rhombohedral CrCoLa2O6 in R-3; PBEsol; conventional cell volume (hexagonal axes, 30 atoms): 332.2 Å³; volume per atom: 11.07 Å³
tetragonal LaCa2Sr in P4/mmm; PBEsol; conventional cell volume: 163.5 Å³; number of formula units Z: 1; volume per atom: 40.88 Å³
wurtzite AlN in P63mc; PBEsol; conventional cell volume (4 atoms): 41.84 Å³
AlP in R-3m; r2SCAN; conventional cell volume (hexagonal axes): 90.14 Å³; number of formula units Z: 3